Formula, Space group, Method, Remark, Result
Al₂GeSe, I4̄2d, HSE06+D3, -, total spin moment 0.00 μB/formula unit
Cu₂F₃, Imm2, r²SCAN, -, net moment 1.0 μB/formula unit
Fe₄Ni₁₅Pt, P4/mmm, r²SCAN, -, total magnetic moment per formula unit 23.64 μB
Li₂O₆SbTa, P1̄, r²SCAN, -, magnetic moment per formula unit 0.00 μB
NScZr, I4₁md, r²SCAN, -, magnetic moment per formula unit 0.00 μB
C₃Mn₂Ti₂, C2/m, r²SCAN, -, magnetic moment 0.00 μB/formula unit
Cu₂In₅NiSn, P4/mbm, r²SCAN, -, net moment per formula unit 0.00 μB
Al₆FeGa₂, P6̄2m, HSE, -, magnetic moment per formula unit 0.44 μB
BaI₄K₂, I4̄2d, r²SCAN+rVV10, -, magnetic moment per formula unit 0.00 μB
Mn2Al3, I4/mmm, N12, other calculations of this phase find no net moment, magnetic moment 2.62 μB per formula unit
CsFeMn₂Se₄, P2, r²SCAN, the magnetic order is undecided, total magnetic moment 5.00 μB/formula unit
Cl₆CsCuIn, C2, r²SCAN+rVV10, -, net moment per formula unit 1.00 μB